Computed values

CaCo₃As₂ (C2/m) by r²SCAN -> magnetisation 0.58 T, spin polarisation at Fermi level -11 %
NaCa₃PtO₆ (R3̄c) by r²SCAN -> magnetisation 0.085 T, spin polarisation at Fermi level -95 %
NaCuMnSe₂S (Cmcm) by r²SCAN -> magnetisation 0.31 T, spin polarisation at Fermi level 66 %
ScCoCu (Imma) by r²SCAN -> magnetisation 0.24 T, spin polarisation at Fermi level 9 %